{"formula": "hexagonal B2CaIr3", "sg": "P6/mmm", "xc": "r2SCAN meta-GGA", "Re(ε) at 633 nm": 12, "optical dielectric constant (imaginary part, 633 nm)": 12}
{"formula": "orthorhombic Ir2Nb3Ru", "sg": "Cmmm", "xc": "r2SCAN meta-GGA", "reflectance at 450 nm [%]": 63, "reflectance at 550 nm [%]": 60, "reflectance at 633 nm [%]": 55, "reflectance at 650 nm [%]": 53}
{"formula": "Cr2TaSe6", "sg": "C2/m", "xc": "r2SCAN+rVV10", "single-crystal elastic constant C44 [GPa]": 25.6, "single-crystal elastic constant C55 [GPa]": 23.6, "single-crystal elastic constant C66 [GPa]": 19.7, "single-crystal elastic constant C15 [GPa]": 11.0, "single-crystal elastic constant C25 [GPa]": 0.8, "single-crystal elastic constant C35 [GPa]": 19.9}
{"formula": "cubic InRhRuZr", "sg": "F-43m", "xc": "r2SCAN meta-GGA", "reflectance at 450 nm [%]": 48, "reflectance at 550 nm [%]": 47, "reflectance at 633 nm [%]": 50, "reflectance at 650 nm [%]": 52}